Calculated properties

At the r2SCAN level, Ca2PdGe2 (C2/m) shows a calculated density of 5.06 g cm⁻³, a decomposition energy (negative if stable) of 2 meV/atom, an energy of cohesion of 4.00 eV atom⁻¹ and a D(E_F) of 0.35 per eV per atom.
According to r2SCAN+U, Li4CoTiO6 (C2) has a formation energy from the elements of -2.26 eV atom⁻¹.
At the PBEsol level, Na3Ir4Ge4 (I-43m, cubic) shows an electron-phonon resistivity at 300 K along the direction of highest conductivity of 92.57 μΩ·cm, a ρ_max/ρ_min over crystal directions of 1.00, a ρ_ph(77 K) from Ziman's resistivity formula of 16.85 μΩ·cm, a relative temperature coefficient of the electron-phonon resistivity, d(ln ρ)/dT, at 300 K of 0.35 % per K, an electron mean free time in the Drude model at 300 K of 8.5 fs and a ħω_p (PBEsol) of 2.49 eV.
At the PBEsol level, RbLiS (P4/nmm, tetragonal) shows a Debye temperature derived from elastic moduli of 274.6 K.
According to r2SCAN+rVV10, Na2ZrSe3 (C2/m, monoclinic) has a magnetic moment of 0.00 μB per atom.
At the MACE-MPA-0 (machine-learned potential) level, Co3Ni3GeSi2 (Pm, monoclinic) shows a Voigt–Reuss–Hill shear modulus of 59.84 GPa and a Young's modulus (Voigt–Reuss–Hill average) of 161.9 GPa.
According to r2SCAN, LiMg2In2 (C2/m) has a spectral width of the hyperbolic region of 0.00 eV, a metric chroma (C*) of 5, a CIELAB lightness of 89, an a* of -2, a color coordinate b* of -4 and a smallest eigenvalue of the plasma frequency tensor of 5.86 eV.
At the r2SCAN level, UAl2 (P6_3/mmc, hexagonal) shows a largest local moment of 1.91 μ_B, a saturation magnetization of 0.00 T, a magnitude of the spin polarization at the Fermi level of 0.0 % and an energy by which FM order is favored over the best competing order of -48 meV per magnetic atom.
At the PBEsol level, AuPd2Sn (P-6m2) (remark: doubtful: it relaxed to a cell whose proportions differ from the given one's by over 8%) shows an electronic density of states near the Fermi level (within about 0.2 eV) of 0.368 states/eV per atom, an average band velocity magnitude at E_F of 6.304 10⁵ m/s, a Voigt–Reuss–Hill shear modulus of 26.43 GPa, a Young's modulus (Voigt–Reuss–Hill average) of 74.36 GPa, a c11 of 133.8 GPa and a c12 of 113.7 GPa.
At the r2SCAN+U level, Mo2F7 (Cmcm, orthorhombic) shows a calculated energy band gap of 1.29 eV.
Experimentally, unstrained AlN (wurtzite, P63mc) has a band gap of 6.2 eV (298 K). According to GW (G₀W₀@PBEsol), wurtzite AlN (P6_3mc, hexagonal) (+1% biaxial strain in the (0001) plane) has a calculated direct band gap of 5.733 eV.
At the r2SCAN+rVV10 level, Cs2HgSnTe4 (I-42m, tetragonal) shows a calculated density of 5.86 g cm⁻³, a decomposition energy (negative if stable) of -25 meV/atom and an energy of cohesion of 2.70 eV atom⁻¹.
According to rev-vdW-DF2, a freestanding sheet of Ge2C3 (R3m, rhombohedral) (1 layer) (remark: doubtful) has a cleavage energy E_cl of 0.52 J m⁻².
At the r2SCAN+rVV10 level, KCaI3 (R3c, rhombohedral) shows a volume of 42.8 Å3/atom.
According to r2SCAN+rVV10, PbHfBr6 (P-31c, trigonal) has a calculated density of 5.55 g cm⁻³, a decomposition energy (negative if stable) of 26 meV/atom and an energy of cohesion of 3.69 eV atom⁻¹.
As measured, NaFeO2 (R-3m) has a formation enthalpy of -698 kJ/mol (trigonal, 298 K). According to HSE06, O3-type NaFeO2 has a formation energy from the elements of -1.75 eV atom⁻¹.
At the PBE level, simple cubic Ge (Pm-3m, cubic) shows a formation energy from the elements of 0.24 eV atom⁻¹.
According to SevenNet-0 (machine-learned potential), CsRb2Sn3Br9 (P-3m1, trigonal) (remark: doubtful: the cell and its end members may not have kept one structure) has an alloy formation enthalpy from the Pm-3m parent compounds CsSnBr3 and RbSnBr3 of -0.081 meV/atom.
According to HSE06, Bi2In2Te2Se3 (R-3m) has a calculated energy band gap of 0.16 eV.
According to PBEsol, Ba2ClF3 (P4/nmm, tetragonal) has a magnetic moment of 0.00 μB per atom.
At the HSE06@PBE level, B4PAsSb2 (I-42m, tetragonal) shows a calculated direct band gap of 1.335 eV.
In experiments on UOSe (P4/nmm), the density is 10.4 g/cm³ (tetragonal). At the r2SCAN level, UOSe (P4/nmm, tetragonal) shows a calculated density of 10.22 g cm⁻³ and an energy of cohesion of 6.30 eV atom⁻¹.
At the r2SCAN+rVV10 level, AuScGeTe3 (Cm, monoclinic) (no spin) shows a volume of 28.1 Å3/atom.
According to r2SCAN+U, Na2BaFeO5 (P4/nmm, tetragonal) has a largest local moment of 2.32 μ_B, a saturation magnetization of 0.00 T and an energy by which FM order is favored over the best competing order of -15 meV per magnetic atom.